When RbClO3 (R3m) is measured, the formation enthalpy is -93.8 kcal/mol (298 K). Within r²SCANh, RbClO3 (space group R3m) is found to have a formation energy of -0.8 eV/atom.
Within DFT-HSE06, SbGaO2Se (space group P4mm) is found to have a formation energy of -1.1 eV/atom.
Within PET-OMat-S (machine-learned potential), ordered Ba2Zn0.5Cd0.5 (space group Cmmm, No. 65) is found to have a formation energy of -0.2 eV/atom.
Within DFT-HSE06, Mg2TiPN4 (space group Fmm2) (remark: doubtful: it includes the strain energy of another functional's geometry) is found to have a formation energy of -1.0 eV/atom.